Formula & Space group & Functional & Result \\
\hline
LiNbTeO$_6$ & R3 & DFT-r2SCAN & field gradient Vzz (Li) 0.133 ×10²¹ V/m²; field gradient's asymmetry (Li) 0.00; quadrupole coupling size (Li) 0.129 MHz; highest NQR line (Li) 0.065 MHz; field gradient Vzz (Nb) -0.44 ×10²¹ V/m²; field gradient's asymmetry (Nb) 0.00 \\
La2GeWO8 & I-4 & DFT-r2SCAN & field gradient Vzz (Ge) 1.95 ×10²¹ V/m²; field gradient's asymmetry (Ge) 0.00; quadrupole coupling size (Ge) 9.26 MHz; highest NQR line (Ge) 1.54 MHz; field gradient Vzz (W) 25.0 ×10²¹ V/m²; field gradient's asymmetry (W) 0.00 \\